Formula	Symmetry	System	Method	Remark	Result
Zr8In	I4/mmm	-	DFT (r2SCAN)	-	elastic shear modulus 41.1 GPa; Young's modulus 108 GPa; Poisson ratio (ν) 0.31; density 6.78 g/cm^3; modulus of hydrostatic compression 93.3 GPa; universal anisotropy index A^U 0.87
Ba2BiO4	I4/mmm	(211) surface	DFT (r2SCAN)	-	specific surface energy 0.5 J m⁻²
tetradymite-type Sb2Te2Se	-	electrons	r²SCAN + spin-orbit coupling	The undoped crystal's own electrons and holes change the coefficient by 10 μV/K or more up to 10¹⁸ per cm³ at 300 K, up to 10¹⁹ at 600 K and up to 10¹⁹ at 900 K, and the second set's often at heavier doping and lower temperature too. Those values, of which some even have their sign reversed, hang on the gap, and on giving electrons and holes the same relaxation time. r2SCAN usually makes a gap too narrow. HSE06 gives these bands a gap of 0.03 eV	thermopower S with 1e+18 carriers/cm³ at 300 K -214 μV K⁻¹; thermopower S with 1e+19 carriers/cm³ at 300 K -120 μV K⁻¹; thermopower S with 1e+20 carriers/cm³ at 300 K -57 μV K⁻¹
Cu2TiS3	C2/m	-	r²SCAN + spin-orbit coupling	The undoped crystal's own electrons and holes change the coefficient by 10 μV/K or more up to 10¹⁹ per cm³ at 600 K and up to 10²⁰ at 900 K, and the second set's often at heavier doping and lower temperature too. Those values hang on the gap, and on giving electrons and holes the same relaxation time. r2SCAN usually makes a gap too narrow	intrinsic electrical conductivity in the most conductive direction divided by the relaxation time at 300 K 0.0021 ×10¹⁸ per Ω m s; intrinsic electrical conductivity in the most conductive direction divided by the relaxation time at 600 K 0.34 ×10¹⁸ per Ω m s; intrinsic electrical conductivity in the most conductive direction divided by the relaxation time at 900 K 2.2 ×10¹⁸ per Ω m s; undoped σ/τ along the second-best conducting axis at 300 K 0.0019 ×10¹⁸ per Ω m s; undoped σ/τ along the second-best conducting axis at 600 K 0.23 ×10¹⁸ per Ω m s; undoped σ/τ along the second-best conducting axis at 900 K 1.2 ×10¹⁸ per Ω m s
Au3Mo electrode on amorphous HfO2	-	-	r²SCAN with HSE06 band edges	a learned potential made the glass; doubtful	EF − Ev at the interface 3.313 eV
PuClF	P-6m2	-	DFT (r2SCAN)	-	calculated Eg 0.7 eV
Cs2CaCl3F	Immm	-	r²SCAN+rVV10	-	E_form -2.8 eV atom⁻¹
C12H8AgN3O5	P-1	-	r²SCAN+rVV10 shifted to the HSE06 gap	-	calculated absorption edge offset above Eg 0.01 eV; direct absorption edge (α = 10 μm⁻¹) 1.60 eV; ideal solar conversion efficiency of a 0.5 micron thick PV cell without phonon-assisted absorption 30.6 %
Tl4InBr5	I4/m	(100) surface, 15.5 Å film	HSE12s+SOC	-	surface electron affinity (EA) 3.1 eV
Hf2RuGe2	P4/mbm	-	DFT (LDA)	-	E_form -0.7 eV atom⁻¹
rock-salt ScN	Fm-3m	+4.5% uniaxial strain along [111], other dimensions held	SOGGA	-	minimum optical phonon frequency ω_min at the Γ point (imaginary modes negative) 262.6 cm^-1
Sc3Ru5Si2	P4/mbm	-	DFT (r2SCAN)	-	bulk modulus B 176 GPa
Rh2Ir2Pt	P-3m1	-	DFT (r2SCAN)	-	L* value 90; color coordinate a* 0.00; yellowness (b*) 4; CIE 1976 a,b chroma 4
RbCaCoCl5	C2/c	-	r²SCAN+U+rVV10	-	calculated Eg 3.8 eV
TiVCu	P4/nmm	-	DFT (r2SCAN)	-	density 6.42 g/cm^3; decomposition energy ΔEd (compound minus competing phases) -1 meV per atom; atomisation energy per atom 4.51 eV atom⁻¹; density of states at the Fermi energy 0.82 per eV per atom
Cu2Cr3AsS8	R-3m	neutral Cr vacancy, 28-atom cell	HISS	-	total spin magnetic moment of the cell 10.92 Bohr magnetons; highest spin moment of any atom 2.871 Bohr magnetons
Cu3Zr8N12	R-3m	-	DFT (r2SCAN)	the magnetic order is undecided	total magnetic moment per atom 0.0 μB/atom
V3Te2Se	Pbcm	-	r²SCAN+rVV10	-	maximum magnetic moment on an individual atom 2.48 Bohr magnetons; volume magnetization μ0M 0.00 T; energy of the lowest non-ferromagnetic order relative to the ferromagnetic state -197 meV per magnetic atom
monolayer MoxW1−xS2 (x = 0.25) stacked on monolayer WSTe	-	-	r²SCAN+rVV10 with HSE06 band edges	-	conduction-band offset (top layer minus the bottom layer) -0.896 eV
AuGaS2	Cc	-	hybrid DFT (HSE06)	-	calculated direct band gap 2.68 eV; calculated band gap with SOC 1.97 eV; calculated direct gap Eg,dir with spin-orbit coupling included 2.54 eV
Ho2Al	Pnma	-	DFT (r2SCAN)	-	elastic shear modulus 32.9 GPa; Young's modulus 83.2 GPa; Poisson ratio (ν) 0.27; density 7.69 g/cm^3; modulus of hydrostatic compression 58.6 GPa; universal anisotropy index A^U 0.45
9R-BaSiO3	-	barium vacancy, site 6c at 0 0 0.21	r²SCAN with HSE06 band edges	-	(-1/-2) CTL above the VBM 1.26 eV; (-1/-2) CTL below the CBM 4.05 eV
C12H24B2F8GdNa5O21	R32	-	r²SCAN+rVV10	-	spin splitting between the valence band edges 0.00 eV; opposite-spin CBM relative to the overall CBM 0.48 eV
orthorhombic AlGaN2 (100) [wurtzite (11-20)] covered by rhombohedral CaPdF6 (01-12)	-	-	r²SCAN+rVV10	-	interfacial work of separation 2.36 J m⁻²; shortest distance across the interface 1.75 angstrom; interface dipole potential step ΔV 1.25 eV
KBaAg2Te4	I4mm	(1 1 6) face	r²SCAN+rVV10	-	specific surface energy 0.5 J m⁻²
CeAg3F7	Cm	-	DFT (r2SCAN)	-	stiffness coefficient c46 -2.4 GPa
ZrSiO4	I41/amd	fluorine incorporated on the oxygen sublattice	hybrid DFT (HSE06)	shallow levels aren't counted	highest stable charge state 1 e
HfVPd6	P4/mmm	-	DFT (r2SCAN)	-	optical absorption per unit volume of a small spherical particle in water between 400 and 700 nm 7.8 μm²/μm³; optical absorption per unit volume of a small spherical particle in water between 700 and 1350 nm 2.7 μm²/μm³
MgTiPt2	P4/mmm	-	DFT (r2SCAN)	-	Drude plasma energy ħΩ_p 4.42 eV; root-mean-square Fermi velocity 5.66 ×10⁵ m/s; ρλ 15.4 ×10⁻¹⁶ Ω m²; lowest Drude plasma frequency 4.21 eV; Drude plasma energy (maximum over directions) 4.80 eV; electrical resistivity times electron mean free path (ρ·λ) for transport along the best axis 14.7 ×10⁻¹⁶ Ω m²
BeAs2	C2/c	at 600 K	DFT (r2SCAN)	-	lattice thermal conductivity (kL) 19 W m-1 K-1; lattice contribution to thermal conductivity in the isotopically pure limit 19 W m-1 K-1; lattice contribution to the thermal conductivity with 100 nm grains 8.2 W m-1 K-1; lattice thermal diffusivity (D_lat) 9.3 mm²/s; isochoric heat capacity per unit volume 2.08 MJ/(m³ K); Cv-weighted anharmonic phonon linewidth as % of frequency 0.80
film of Co (0001) on ZrC (001) (rock salt type)	-	-	r²SCAN+rVV10	-	interfacial work of separation 2.88 J m⁻²; adhesion work (no more than twice the surface energy of the metal) 2.88 J m⁻²; Young–Dupré contact angle 82.5 deg; interfacial distance 1.82 angstrom
Ir5Tl	Cmmm	on the lattice of Pt5Tl	DFT (PBEsol)	-	minimum optical phonon frequency ω_min at the Γ point (imaginary modes negative) 52.84 cm^-1